First-principles data

compound; space group; functional; result
Y3Sc7; C2/m; PET-MAD-S 1.6 (machine-learned potential); cell volume V (Z = 2) 550.3 Å³
Y4Ta12O35S; Cm; r²SCANh; "volume of the conventional unit cell 1301 Å³; number of formula units Z 2; volume per atom 12.51 Å³"
strontium platinum phosphide SrPtP; P63/mmc; r2SCAN; unit cell volume (6 atoms) 131.9 Å³
beryllium telluride; F-43m; HSEsol; "cell volume V (Z = 4) 175.4 Å³; volume per atom 21.93 Å³"
rhodium dioxide; I41/amd; PBE; cell volume (Z = 4) 148.0 Å³
rubidium sodium indium chloride Rb2NaInCl4; P2/m; LDA; "volume of the unit cell (Z = 1) 231.7 Å³; volume per atom 28.97 Å³"
Ag2In2Ga; C2/m; r2SCAN; "unit cell volume 213.1 Å³; number of formula units Z 2"
indium(I) chloride; Cmcm; rev-vdW-DF2; "unit cell volume 236.0 Å³; number of atoms in the cell 8"